First-principles data

| Compound | Space group | Theory | Remark | Result |
|---|---|---|---|---|
| a-(HfO$_2$)$_{0.58}$(SiO$_2$)$_{0.42}$ | - | r2SCAN+rVV10 | a learned potential made the glass | gravimetric density 6.282 g cm⁻³; Young modulus 110.153 GPa; average cation CN 5.215; avg. bond length 1.943 Å; ΔE$_{form}$ -3.364 eV/atom |
| FeCr(PO4)2 | P21/m | r2SCAN+U | - | mean atomic volume 11.1 Å³/atom |
| AgNbO$_3$/Ca$_{0.5}$Ba$_{0.5}$TiO$_3$ interface (substrate: AgNbO$_3$(001)) | - | a dielectric-dependent hybrid + spin-orbit coupling | this method failed a lab check: barrier for electrons | conduction band step from AgNbO3 to Ca0.5Ba0.5TiO3 0.570 eV |
| K3CeF8 | Pm-3m | DFT (r2SCAN) | - | average Bader charge of K 0.90 e; average Bader charge of Ce 2.67 e; average Bader charge of F -0.67 e |